- Ba4Pt3Zn (Pmm2): r²SCAN volume 31 Å³/atom
- Cs2BaI4 (C2/m, #12): r²SCAN+rVV10 hole mass (at 8° from [10−1]) 0.55 m_e, hole mass (along b) 1.9 m_e, hole mass (at 13° from [101]) 3.3 m_e
- Y3Sc2AlN6 (C2/m): LDA (remark: doubtful: the gap is so narrow that the bands may be crossed or inverted) calculated smallest direct gap 0.884 eV
- PbCrSn2Cl8 (P-1, #2): r²SCAN+U+rVV10 electron effective mass 10.00 m_e
- PbCd2Cl6 (P-31m): r²SCAN+rVV10 nearest neighbours (Cd–Cl) 2.62 Å, nearest neighbours (Pb–Cl) 2.89 Å
- hexagonal LaPO4: r²SCAN largest Pockels coefficient 0.09 pm/V, largest n3r 0.43 pm/V, largest n3r over the permittivity along the field 0.05 pm/V
- Pd12Pt3Ag (P4/mmm, #123): r²SCAN mean Bader charge (Pd) 0.04 e, mean Bader charge (Pt) -0.22 e, mean Bader charge (Ag) 0.14 e
- Ca2PtSnO6 (P2_1/c, #14), N_O defect, site 4e, (x, y, z) = (0.14, 0.2, 0.45), μ limit with the lowest defect E_form: r²SCAN with HSE06 band edges formation energy with Fermi level at valence band top (charge +2) 3.67 eV, formation energy with Fermi level at valence band top (charge 0) 4.05 eV, formation energy with Fermi level at valence band top (charge -1) 5.90 eV
- Hf3GeB (Cmcm): r²SCAN nearest neighbours (Hf–B) 2.32 Å, nearest neighbours (Hf–Ge) 2.80 Å
- 2H-WSe2, Si_Se defect, in the growth environment that most promotes this defect: r²SCAN+rVV10 with HSE06 band edges formation energy with Fermi level at valence band top (charge 0) 2.65 eV, formation energy with Fermi level at valence band top (charge -1) 3.17 eV, formation energy with Fermi level at valence band top (charge -2) 4.46 eV
- Cs3MnBr5 (I4/mcm, #140): r²SCAN+U+rVV10 vibrational free energy (50 K) 12 meV/atom, vibrational free energy (100 K) 1 meV/atom, vibrational free energy (200 K) -36 meV/atom, vibrational free energy (298 K) -86 meV/atom, vibrational free energy (600 K) -283 meV/atom, vibrational free energy (1000 K) -604 meV/atom
- wurtzite ZnSe, As_Se defect, in the growth environment that most promotes this defect: r²SCAN with HSE06 band edges (remark: further charges may be stable) formation energy with Fermi level in mid gap 0.47 eV
- wurtzite GaN, Zn_Ga–C_Ga complex: r²SCAN lowest energy found relative to the nearest pair (charge 0, 4.5 Å apart) 0.33 eV
- SrCa4Rh (Immm, #71): r²SCAN (remark: elastically unstable) elastic constant (C44) -8.1 GPa, elastic constant (C55) 12.3 GPa, elastic constant (C66) 1.4 GPa
- TiCu2Pt2 (I4/mmm): MACE-MPA-0 (machine-learned potential) lowest optical phonon at the zone centre (negative if imaginary) 91.82 cm⁻¹
- a-Te0.62Sb0.33Ge0.05: r²SCAN+rVV10 (remark: a learned potential made the glass; its conductivities tend to be high) Cahill-Pohl minimum thermal conductivity at 300 K 0.24 W/(m K), Cahill-Pohl minimum thermal conductivity at high temperature 0.24 W/(m K), longitudinal speed of sound 2.23 km/s, transverse speed of sound 1.20 km/s